Calculated properties

Crystal & Symmetry & System & Functional & Remark & Result & measured \\
\hline
Al₂B₂O₇Sr & R3̄c & (011̄2) surface plane, terminated by a half layer of O, with a half layer of Sr, a half layer of O and B beneath & DFT (r2SCAN) & - & perpendicular relaxation of the outermost oxygen atoms away from the slab's central plane -0.08 angstrom & - \\
Hf₂Mg₂O₈Sn & C2/m & - & B3LYP & - & calculated band-gap energy 5.7 eV & - \\
Mg₂S₄Sn & Pnma & H at an interstitial site, in the growth limit that most favours this defect & r2SCAN with HSE06 band edges & - & defect formation energy ΔHD,q (q = +1, EF = EV) -0.41 eV; defect formation energy ΔHD,q (q = -1, EF = EV) 4.05 eV; defect formation energy ΔHD,q (q = -2, EF = EV) 7.60 eV; defect formation energy ΔHD,q (q = -3, EF = EV) 10.89 eV & - \\
tetragonal spinel copper chromite & - & - & r2SCAN+U & - & root-mean-square displacement of copper along the c axis at 298 K 0.149 angstrom; 298 K rms displacement ⟨u_⊥c²⟩^(1/2) of copper atoms 0.069 angstrom; root-mean-square displacement of chromium along the c axis at 298 K 0.059 angstrom; 298 K rms displacement ⟨u_⊥c²⟩^(1/2) of chromium atoms 0.057 angstrom; root-mean-square displacement of oxygen along the c axis at 298 K 0.069 angstrom; 298 K rms displacement ⟨u_⊥c²⟩^(1/2) of oxygen atoms 0.066 angstrom & - \\
MoCo2Rh & Cmcm & - & DFT (r2SCAN) & - & bare plasma frequency ωpl 3.02 eV; root mean square (RMS) electron velocity on the Fermi surface 2.91 ×10⁵ m/s; ρ0 × λ 17.6 ×10⁻¹⁶ Ω m²; smallest principal plasma frequency 2.84 eV; largest principal plasma frequency 3.25 eV; resistivity–mean free path product along the best axis 16.1 ×10⁻¹⁶ Ω m² & - \\
As₄GaIn₄P & R3m & - & DFT (r2SCAN) & - & volume per atom 27 Å³ per atom & - \\
MgMnB4 & P6/mmm & - & DFT (r2SCAN) & - & bare plasma frequency ωpl 3.77 eV; root mean square (RMS) electron velocity on the Fermi surface 4.19 ×10⁵ m/s; ρ0 × λ 17.5 ×10⁻¹⁶ Ω m²; smallest principal plasma frequency 1.53 eV; largest principal plasma frequency 4.49 eV; resistivity–mean free path product along the best axis 12.6 ×10⁻¹⁶ Ω m² & - \\
B₂Co₅Mn₂Sn & P4/mbm & - & r2SCAN with spin–orbit coupling & - & magnetic anisotropy constant K 1.09 MJ/m³; anisotropy field 2.5 T; dimensionless magnetic hardness (κ) 1.07; BH_max limit 239 kJ/m³; magnetic polarization J (spin only) 1.10 T & - \\
Nb₂Te₃ & C2/m & 600 K & r2SCAN+rVV10 & - & frequency ω at which the normalized cumulative κL of 100 nm grains reaches 50% 47 cm^-1; frequency ω at which the normalized cumulative κL of 100 nm grains reaches 90% 108 cm^-1 & - \\
CrO₆TaY & P3̄1c & - & r2SCAN+U & - & mean Bader charge on yttrium atoms 2.35 e; mean Bader charge on chromium atoms 2.10 e; mean Bader charge on tantalum atoms 3.01 e; mean Bader charge on oxygen atoms -1.24 e & - \\
β-lithium stannate & - & - & DFT (r2SCAN) & - & modulus of rigidity (G) 58.2 GPa; elastic modulus 146 GPa; Poisson coefficient 0.25; theoretical density 5.03 g cm⁻³; inverse volume compressibility 96.5 GPa; universal anisotropy index A^U 2.1 & density = 4.98 g/cm³ (β, single crystal, X-ray density, X-ray diffraction) \\
Eu2Sc2Sn2O & I4/mmm & 119Sn Mössbauer spectrum & DFT (r2SCAN) & - & isomer shift (IS) at the Sn site relative to CaSnO₃ or SnO₂ 1.80 mm/s; Sn Mössbauer ΔEQ 0.05 mm/s; principal EFG component Vzz at the Sn site -0.55 ×10²¹ V/m²; asymmetry parameter η of the Sn EFG tensor 0.00 & - \\
breyite (calcium metasilicate) & P1̄ & Er replacing Ca, most favourable growth environment for this defect, position 2i, (x, y, z) = (0.24, 0.26, 0.0) & r2SCAN with HSE06 band edges & further charges may be stable & formation energy ΔEf with the Fermi level at the center of the bandgap -0.74 eV & - \\
BaO₃Sb & R3̄ & - & r2SCAN+rVV10 & - & formation energy -2.3 eV atom⁻¹ & - \\
BeTe₄Zn₃ & R3m & sheared by +2.25% between the [11̄00] and [0001] axes & PET-OMAD-S (machine-learned potential) & - & ΔE vs. the undeformed cell 0.951 meV/atom; shear stress component 0.514 GPa & - \\
CaGa₃La₂Rh₄ & P4̄m2 & - & DFT (r2SCAN) & - & occupation n_4s per Ga atom 1.2; occupied Ga 4s band center relative to the Fermi level -6.80 eV; occupation n_4p per Ga atom 2.1; occupied Ga 4p band center relative to the Fermi level -2.66 eV & - \\